Computed values

cubic CaThF6 (Fm-3m) / HISS / lowest optical phonon at the zone centre (negative if imaginary): 33.42 cm⁻¹